Computed values

CaGaAl in C2/m by r²SCAN => Ca 3d partial density of states at the Fermi level per eV per Ca atom 0.27, Ga 4s partial density of states at the Fermi level per eV per Ga atom 0.068, Ga 4p partial density of states at the Fermi level per eV per Ga atom 0.20, Al 3p partial density of states at the Fermi level per eV per Al atom 0.19
Ca₃Cu₂Zn₂Si₄ in Immm by r²SCAN => Ca 3d partial density of states at the Fermi level per eV per Ca atom 0.37, Cu 3d partial density of states at the Fermi level per eV per Cu atom 0.15, Zn 3d partial density of states at the Fermi level per eV per Zn atom 0.012, Si 3p partial density of states at the Fermi level per eV per Si atom 0.43
NbNi6Sb in Pmm2 by r²SCAN => Nb 4d partial density of states at the Fermi level per eV per Nb atom 0.82, Ni 3d partial density of states at the Fermi level per eV per Ni atom 0.61, Sb 5s partial density of states at the Fermi level per eV per Sb atom 0.042, Sb 5p partial density of states at the Fermi level per eV per Sb atom 0.28
Ta₂Mo₃ in P4/mmm by r²SCAN => Ta 5d partial density of states at the Fermi level per eV per Ta atom 0.30, Mo 4d partial density of states at the Fermi level per eV per Mo atom 0.43
Nb₄P₃ in Cmcm by r²SCAN => Nb 4d partial density of states at the Fermi level per eV per Nb atom 0.65, P 3p partial density of states at the Fermi level per eV per P atom 0.088
Nb₂Pt₉Al in P4/mmm by r²SCAN => Nb 4d partial density of states at the Fermi level per eV per Nb atom 1.91, Pt 5d partial density of states at the Fermi level per eV per Pt atom 0.31, Al 3p partial density of states at the Fermi level per eV per Al atom 0.39
MoNi3Zn2 in P4/mmm by r²SCAN => Mo 4d partial density of states at the Fermi level per eV per Mo atom 0.98, Ni 3d partial density of states at the Fermi level per eV per Ni atom 0.54, Zn 3d partial density of states at the Fermi level per eV per Zn atom 0.011
Rh6PtZn in C2/m by r²SCAN => Rh 4d partial density of states at the Fermi level per eV per Rh atom 1.18, Pt 5d partial density of states at the Fermi level per eV per Pt atom 1.24, Zn 3d partial density of states at the Fermi level per eV per Zn atom 0.027
Sc₂IrPt₃Sn₄ in P-4m2 by r²SCAN => Sc 3d partial density of states at the Fermi level per eV per Sc atom 1.33, Pt 5d partial density of states at the Fermi level per eV per Pt atom 0.20, Ir 5d partial density of states at the Fermi level per eV per Ir atom 0.44, Sn 5s partial density of states at the Fermi level per eV per Sn atom 0.044, Sn 5p partial density of states at the Fermi level per eV per Sn atom 0.32
Pd4Pt4Cu in I4/mmm by r²SCAN => Pd 4d partial density of states at the Fermi level per eV per Pd atom 1.23, Pt 5d partial density of states at the Fermi level per eV per Pt atom 1.72, Cu 3d partial density of states at the Fermi level per eV per Cu atom 0.49
ScHf5Rh6 in Cmmm by r²SCAN => Sc 3d partial density of states at the Fermi level per eV per Sc atom 0.60, Hf 5d partial density of states at the Fermi level per eV per Hf atom 0.76, Rh 4d partial density of states at the Fermi level per eV per Rh atom 0.69
Ni₆Pd₂N in Fm-3m by r²SCAN => Ni 3d partial density of states at the Fermi level per eV per Ni atom 1.40, Pd 4d partial density of states at the Fermi level per eV per Pd atom 0.65, N 2p partial density of states at the Fermi level per eV per N atom 0.52
C₂₈H₁₈Eu₂N₄O₁₆S₂ in P-1 by r2SCAN+rVV10 => N 2p partial density of states at the Fermi level per eV per N atom 0.11, H 1s partial density of states at the Fermi level per eV per H atom 0.00, Eu 5d partial density of states at the Fermi level per eV per Eu atom 0.009, Eu 4f partial density of states at the Fermi level per eV per Eu atom 2.19, C 2p partial density of states at the Fermi level per eV per C atom 0.14, O 2p partial density of states at the Fermi level per eV per O atom 0.033
Ba₂PdSe in Cmcm by r2SCAN+rVV10 => Ba 5d partial density of states at the Fermi level per eV per Ba atom 0.089, Pd 4d partial density of states at the Fermi level per eV per Pd atom 0.025, Se 4p partial density of states at the Fermi level per eV per Se atom 0.013
HfTiRh₄Zn₂ in P4/mmm by r²SCAN => Hf 5d partial density of states at the Fermi level per eV per Hf atom 0.15, Ti 3d partial density of states at the Fermi level per eV per Ti atom 0.29, Rh 4d partial density of states at the Fermi level per eV per Rh atom 0.095, Zn 3d partial density of states at the Fermi level per eV per Zn atom 0.003
La4RuAl in C2/c by r²SCAN => La 5d partial density of states at the Fermi level per eV per La atom 1.12, La 4f partial density of states at the Fermi level per eV per La atom 0.11, Ru 4d partial density of states at the Fermi level per eV per Ru atom 0.46, Al 3p partial density of states at the Fermi level per eV per Al atom 0.49
TaNi2 in I4/mmm by r²SCAN => Ta 5d partial density of states at the Fermi level per eV per Ta atom 0.46, Ni 3d partial density of states at the Fermi level per eV per Ni atom 0.23
Ti2Ni2Cu in P4/mbm by r²SCAN => Ti 3d partial density of states at the Fermi level per eV per Ti atom 1.20, Ni 3d partial density of states at the Fermi level per eV per Ni atom 0.35, Cu 3d partial density of states at the Fermi level per eV per Cu atom 0.21
MgNiRh₄Ga₂ in P4/mmm by r²SCAN => Ni 3d partial density of states at the Fermi level per eV per Ni atom 0.54, Rh 4d partial density of states at the Fermi level per eV per Rh atom 0.31, Ga 4s partial density of states at the Fermi level per eV per Ga atom 0.028, Ga 4p partial density of states at the Fermi level per eV per Ga atom 0.11
BaAg₂Ga in R-3m by r²SCAN => Ba 5d partial density of states at the Fermi level per eV per Ba atom 0.62, Ag 4d partial density of states at the Fermi level per eV per Ag atom 0.075, Ga 4s partial density of states at the Fermi level per eV per Ga atom 0.047, Ga 4p partial density of states at the Fermi level per eV per Ga atom 0.94
Y3C2 in R-3c by r²SCAN => Y 4d partial density of states at the Fermi level per eV per Y atom 0.45, C 2p partial density of states at the Fermi level per eV per C atom 0.21
Mo₂RuSi in Immm by r²SCAN => Mo 4d partial density of states at the Fermi level per eV per Mo atom 0.61, Ru 4d partial density of states at the Fermi level per eV per Ru atom 0.54, Si 3p partial density of states at the Fermi level per eV per Si atom 0.11
Y4RuAl in C2/c by r²SCAN => Y 4d partial density of states at the Fermi level per eV per Y atom 0.92, Ru 4d partial density of states at the Fermi level per eV per Ru atom 0.34, Al 3p partial density of states at the Fermi level per eV per Al atom 0.56
Cs₂CdZnSb₂ in Ibam by r2SCAN+rVV10 => Cd 4d partial density of states at the Fermi level per eV per Cd atom 0.007, Zn 3d partial density of states at the Fermi level per eV per Zn atom 0.007, Sb 5s partial density of states at the Fermi level per eV per Sb atom 0.001, Sb 5p partial density of states at the Fermi level per eV per Sb atom 0.27